SrTa₂N₄ (Cmcm) by HSE06, on r2SCAN's cells → HSE06 gap pressure coefficient ∂Eg/∂p -17.6 meV per GPa, band-gap deformation potential ∂Eg/∂ln V calculated with HSE06 3.66 eV